Calculated properties

1. BaSrIrCu in R3m, #160, 193Ir Mössbauer spectrum: r²SCAN+rVV10 Ir IS vs. Ir metal 1.79 mm/s
2. Li3GdAs2 in P-3m1, #164: hybrid DFT (HSE06) lowest zone-centre optic mode frequency (negative when imaginary) 109.3 1/cm
3. NaTmGe2O6 in C2/c, #15: DFT (r2SCAN) me* (DOS) 0.43 m₀, CB effective density of states at 300 K 7e+18 per cm³, ΔE to next CB 1.85 eV, effective mass (holes) 6.3 m₀, hole DOS effective mass 7.5 m₀, VB effective density of states at 300 K 5.2e+20 per cm³
4. NbRhSi in Pnma, #62: DFT (r2SCAN) Nb 4d orbital occupancy per atom 4.3, barycentre of the filled part of the Nb 4d band referenced to the Fermi energy -2.60 eV, Rh 4d orbital occupancy per atom 8.3, barycentre of the filled part of the Rh 4d band referenced to the Fermi energy -3.43 eV, Si 3p orbital occupancy per atom 2.8, barycentre of the filled part of the Si 3p band referenced to the Fermi energy -4.02 eV
5. NaAm(CO3)2 in Pmc2_1, #26: r²SCAN shifted to the HSE06 gap long-wavelength refractive index 1.72, ε∞ 2.96, n(589 nm) 1.75, long-wavelength Δn 0.148, birefringence (λ = 589 nm) 0.166, Abbe coefficient 30
6. Ba2LaMnTe5 in Cmc2_1, #36: r²SCAN+rVV10 mean atomic volume 36.4 A^3/atom
7. Ni5Pt6Sb in Immm, #71: DFT (r2SCAN) logarithmic volume derivative of the magnetic moment 1.41, bulk modulus −V(∂P/∂V) 199 GPa
8. HgGa4As4Se in R3m, at 300 K: r²SCAN+rVV10 lattice thermal conductivity along the a axis within a single 100 nm grain 4.3 W/m·K, κL along b in a single 100 nm grain 4.3 W/m·K, grain-interior phonon thermal conductivity parallel to c at 100 nm grain size 0.75 W/m·K
9. Ta2Sn in P6_3/mmc, #194, on the lattice of Ta2Al: PET-OMat-S (machine-learned potential) lowest zone-centre optic mode frequency (negative when imaginary) -112.7 1/cm
10. Ga2GeS in I-42d, #122: DFT (r2SCAN) Ge NQCC (absolute value) 2.61 MHz, Ge NQR frequency ν_NQR (highest line) 0.435 MHz, electric field gradient Vzz at S 1.09 ×10²¹ V/m², EFG asymmetry (S) 0.00, S NQCC (absolute value) 1.82 MHz, S NQR frequency ν_NQR (highest line) 0.911 MHz
11. BaPt2Al9 in I4_1/amd, #141: DFT (r2SCAN) plasma frequency ωp 3.29 eV, RMS Fermi velocity 4.58 ×10⁵ m/s, interconnect figure of merit ρλ 23.4 ×10⁻¹⁶ Ω m², lowest plasma frequency ωp 2.35 eV, maximum plasma frequency 4.64 eV, resistivity × MFP along the best axis 13.3 ×10⁻¹⁶ Ω m²
12. P63/mmc MoS2(0001) on Cm ScAl3N4(010) [wurtzite (11-20)]: r²SCAN+rVV10 interfacial work of separation 0.444 J/m2, shortest distance across the interface 2.87 angstrom, interface dipole potential step ΔV 0.262 eV
13. FrAuBr3 in I4/mmm, #139: r²SCAN+rVV10 average Fr Bader charge 0.87 e, average Au Bader charge 0.38 e, average Br Bader charge -0.42 e
14. Ti3Re2Ga in P4/mmm, #123: PBEsol+DMFT at 600 K with a fixed double counting minimum of the magnetic-ion character at the VBM and at the CBM (DMFT, 0 if gapless or if the gap is set by a wide band) 0.00 %
15. SrY3Te4 in P6_3mc, #186: r²SCAN+rVV10 calculated electronic band gap 0.00 eV
16. ordered Hg0.25Cd0.75Te in P-4m2, #115, Li_{Hg} center: DD-RSH-CAM (remark: further charges may be stable) transition level (-1/+1) above Ev 0.13 eV, transition level (-1/+1) below Ec 1.31 eV
17. Ni4PtGa3 in Pmma: DFT (r2SCAN) Ni 3d orbital occupancy per atom 8.9, barycentre of the filled part of the Ni 3d band referenced to the Fermi energy -1.95 eV, Pt 5d orbital occupancy per atom 9.0, barycentre of the filled part of the Pt 5d band referenced to the Fermi energy -3.70 eV, Ga 4s orbital occupancy per atom 1.1, barycentre of the filled part of the Ga 4s band referenced to the Fermi energy -7.69 eV
18. PtAuF6 in P-1, #2: DFT (r2SCAN) Pugh ratio (K/G) 3.05, P-wave velocity VP 2.64 km s⁻¹, vt 1.26 km s⁻¹, mean sound speed 1.42 km s⁻¹, Debye temperature 176 K, minimum phonon thermal conductivity 0.50 W/m·K
19. Ce2NiIr in P21/m: DFT (r2SCAN) electric field gradient Vzz at Ni -5.20 ×10²¹ V/m², EFG asymmetry (Ni) 0.81, Ni NQCC (absolute value) 20.4 MHz, Ni NQR frequency ν_NQR (highest line) 11.2 MHz
20. MgHg2 in P6_222, #180, temperature: 300, phases: crystal: DFT (r2SCAN) mean atomic volume of the crystalline phase from first-principles MD at 300 K 22.75 A^3/atom
21. YBiO2I2 in P4mm, #99, +3% biaxial strain in the (001) plane: r²SCAN+D3(BJ) lowest zone-centre optic mode frequency (negative when imaginary) 23.12 1/cm
22. Sc2Zr in R32, #155: DFT (r2SCAN) magnetization 0.069 T, spin polarisation P(EF) 28 %
23. Sr2CuGa in R3m, #160: phonons alone in r²SCAN, at 300 K electron MFP at 300 K (r²SCAN, incl. SOC correction if any) 6.8 nm, phonon contribution to the electrical resistivity at 300 K 45.97 micro-ohm cm
24. VCoPdPt in I-4m2, #119: DFT (r2SCAN) bulk modulus B 193 GPa